With r²SCAN, we obtain for the F 1s core level of CoTiF6 (space group R-3, rhombohedral) (reference: LiF, in space group 225) a binding energy shift of 2.63 eV, an initial state part of the shift of 4.04 eV and a screening part of the shift of -1.41 eV.